Crystal & Space group & Case & measured & Functional & Result \\
\hline
cubic Mo$_{6}$AlSi & Pm$\bar{3}$ & - & - & r²SCAN & energy above hull 0.0 meV/atom; cohesive energy 5.56 eV/atom; states at Fermi level 0.48 per eV per atom; unenhanced Sommerfeld coefficient 9.04 mJ/(mol K²); density 8.82 g/cm³ \\
orthorhombic Ca$_{2}$Au$_{4}$Al$_{3}$ & Cmce & - & - & r²SCAN & energy above hull 25 meV/atom; cohesive energy 3.87 eV/atom; states at Fermi level 0.36 per eV per atom; unenhanced Sommerfeld coefficient 7.65 mJ/(mol K²); density 8.98 g/cm³; formation energy with spin-orbit coupling -0.713 eV/atom \\
ZrRuSi & P-62m & +1.5% uniaxial strain along [11-20] & - & PBEsol+DMFT & electronic heat capacity coefficient γ 3.636 mJ/(mol K²) \\
orthorhombic Ca$_{2}$ZnIn$_{2}$ & Amm2 & - & - & r²SCAN & energy above hull 68 meV/atom; cohesive energy 2.54 eV/atom; states at Fermi level 0.53 per eV per atom; unenhanced Sommerfeld coefficient 6.25 mJ/(mol K²); density 4.83 g/cm³ \\
hexagonal La$_{2}$Zn$_{6}$Ge$_{3}$ & P$\bar{6}$2m & - & - & r²SCAN & energy above hull 0.0 meV/atom; cohesive energy 3.09 eV/atom; states at Fermi level 0.10 per eV per atom; unenhanced Sommerfeld coefficient 2.5 mJ/(mol K²); density 6.99 g/cm³ \\
orthorhombic MnFeGaO$_{4}$ & Imma & - & - & r2SCAN+U & vibrational entropy (50 K) 4.9 J/(mol K); vibrational entropy (100 K) 25.2 J/(mol K); vibrational entropy (200 K) 79.1 J/(mol K); vibrational entropy (298 K) 127.4 J/(mol K); vibrational entropy (600 K) 233.1 J/(mol K); vibrational entropy (1000 K) 318.5 J/(mol K) \\
Ti2Ge3Si & Pmma & - & - & r²SCAN & heat capacity at constant pressure at 300 K 139.8 J/(mol K); specific heat at 300 K 0.409 J/(g K); electrons part of heat capacity 1.2 J/(mol K) \\
orthorhombic LaCo$_{2}$SnN & Cmcm & - & - & r²SCAN & energy above hull 105 meV/atom; cohesive energy 4.79 eV/atom; states at Fermi level 0.40 per eV per atom; unenhanced Sommerfeld coefficient 4.65 mJ/(mol K²); density 7.82 g/cm³; formation energy with spin-orbit coupling -0.509 eV/atom \\
tetragonal Sr$_{2}$Pt$_{4}$InGa$_{3}$ & P$\bar{4}$m2 & - & - & r²SCAN & energy above hull 12 meV/atom; cohesive energy 4.62 eV/atom; states at Fermi level 0.44 per eV per atom; unenhanced Sommerfeld coefficient 10.5 mJ/(mol K²); density 10.31 g/cm³; formation energy with spin-orbit coupling -0.869 eV/atom \\
tetragonal HfPtPd$_{2}$ & P4/mmm & - & - & GGA-PBEsol & lowest optical phonon at the zone centre (negative if imaginary) 109.0 cm⁻¹; mean linear thermal expansion coefficient at 300 K 8.704 10⁻⁶/K; mean Grüneisen parameter at 300 K 2.272; heat capacity at constant pressure at 300 K 98.08 J/(mol K); entropy at 298.15 K 146.52 J/(mol K) \\
rhombohedral Na$_{2}$Ag$_{3}$Cd & R$\bar{3}$m & - & - & r²SCAN & energy above hull 0.0 meV/atom; cohesive energy 2.08 eV/atom; states at Fermi level 0.27 per eV per atom; unenhanced Sommerfeld coefficient 3.72 mJ/(mol K²); density 6.21 g/cm³ \\
Sc11Rh4 & Fm-3m & - & - & r²SCAN & energy above hull 0.0 meV/atom; cohesive energy 5.01 eV/atom; states at Fermi level 0.84 per eV per atom; unenhanced Sommerfeld coefficient 29.7 mJ/(mol K²); density 5.03 g/cm³ \\
orthorhombic GeSe$_{2}$ & Fdd2 & - & GeSe2 (phase not stated): standard entropy 112.5 J/(mol K) (298 K) & r2SCAN+rVV10 & vibrational entropy (50 K) 22.2 J/(mol K); vibrational entropy (100 K) 48.9 J/(mol K); vibrational entropy (200 K) 89.1 J/(mol K); vibrational entropy (298 K) 116.1 J/(mol K); vibrational entropy (600 K) 166.5 J/(mol K); vibrational entropy (1000 K) 204.3 J/(mol K) \\
hexagonal La$_{6}$Ni$_{4}$RuAl$_{3}$Sn & P$\bar{6}$m2 & - & - & r²SCAN & energy above hull 36 meV/atom; cohesive energy 4.70 eV/atom; states at Fermi level 0.87 per eV per atom; unenhanced Sommerfeld coefficient 30.7 mJ/(mol K²); density 6.67 g/cm³; formation energy with spin-orbit coupling -0.529 eV/atom \\
rock-salt YP & Fm$\bar{3}$m & - & - & GGA-PBEsol & mean linear thermal expansion coefficient at 300 K 8.896 10⁻⁶/K; mean Grüneisen parameter at 300 K 1.425; heat capacity at constant pressure at 300 K 45.92 J/(mol K); entropy at 298.15 K 54.68 J/(mol K) \\
tetragonal Ba$_{2}$Pd$_{3}$GaSn$_{4}$ & P$\bar{4}$m2 & - & - & r²SCAN & energy above hull 38 meV/atom; cohesive energy 3.92 eV/atom; states at Fermi level 0.43 per eV per atom; unenhanced Sommerfeld coefficient 10.1 mJ/(mol K²); density 7.62 g/cm³; formation energy with spin-orbit coupling -0.689 eV/atom \\